Computed values

- TaW (B2) phase at W richness 0.4: PBE average E_surf 2.59 J/m², work-function variation 450 meV, average surface stress τ_avg 1.59 N/m